Simulation summary

Q: What does r2SCAN give for Ga₇P₃As₃Sb (#160)?
A: The volume is 22.5 Å³/atom.

Task: estimate the r2SCAN+U result for Lu₂Cu₆ScIn₃O₁₂ (#148).
Answer: volume 13.8 Å³/atom

Task: estimate the r2SCAN+rVV10 result for Ac₃GeTe₂ (#139).
Answer: volume 36.6 Å³/atom

Q: What does r2SCAN give for Sc3Ru3Ge2Si (P-62m)?
A: The volume is 15.8 Å³/atom.